First-principles data

Lu2Cu3Zn8Al6 [R-3m] | r2SCAN meta-GGA | magnetic moment per formula unit: 0.00 μB
BaSr3Ga2 [Pmc21] | r2SCAN meta-GGA | magnetic moment per formula unit: 0.00 μB
RuNi2Pt2Pd [I-4m2] | DFT (PBEsol) | magnetic moment per formula unit: 0.49 μB
Ti6CuGa [I4/mmm] | r2SCAN meta-GGA | magnetic moment per formula unit: 0.00 μB
RbCuCoF7 [P2_1] | r2SCAN+U | magnetic moment per formula unit: 2.0 μB
In5As11O24 [C2] | r2SCAN+rVV10 | magnetic moment per formula unit: 0.00 μB
Ca3ZrO5 [Pm] | r2SCAN meta-GGA | magnetic moment per formula unit: 0.00 μB
RbLiF2 [Cmce] | DFT (PBE) | magnetic moment per formula unit: 0.00 μB
BaCaPd2O5 [P4/nbm] | r2SCAN meta-GGA | magnetic moment per formula unit: 0.00 μB
Fe4As [P-43m] | AM05 (remark: another spin order may be lower) | magnetic moment per formula unit: 8.97 μB
ReTiMoS6 [P3m1] | rVV10 (remark: another spin order may be lower) | magnetic moment per formula unit: 0.51 μB
Sc2Cr3Si4 [Pnma] | r2SCAN meta-GGA | magnetic moment per formula unit: 0.00 μB
NaMn5Cl12 [C2/m] | r2SCAN+U+rVV10 | magnetic moment per formula unit: 24.00 μB
Hf2Ti [P6_3/mmc] | r2SCAN meta-GGA | magnetic moment per formula unit: 0.00 μB
rhombohedral PdAl | r2SCAN meta-GGA | magnetic moment per formula unit: 0.00 μB
EuRu2SiP [I4mm] | TASK (remark: another spin order may be lower) | magnetic moment per formula unit: 6.87 μB
K2NiF4-type Sr2CrO4 | MVS (remark: other calculations of this phase find no net moment) | magnetic moment per formula unit: 2.00 μB
Ni6Fe4CoPt [P1] | DFT (PBEsol) (remark: another spin order may be lower) | magnetic moment per formula unit: 16.27 μB
Tl2CaCoF6 [R-3m] | r2SCAN+U | magnetic moment per formula unit: 3.0 μB
Sr2Cr2Ti4O13 [C2/m] | PBE+U | magnetic moment per formula unit: 0.00 μB
RaAl2O4 [P6322] | r2SCAN+rVV10 | magnetic moment per formula unit: 0.00 μB
Fe3CoSb8O16 [C222] | r2SCAN meta-GGA (remark: another spin order may be lower) | magnetic moment per formula unit: 1.01 μB
MgMnTi2O6 [R3] | r2SCAN+U+rVV10 | magnetic moment per formula unit: 0.00 μB
m-ZrO2 | r2SCAN meta-GGA | magnetic moment per formula unit: 0.00 μB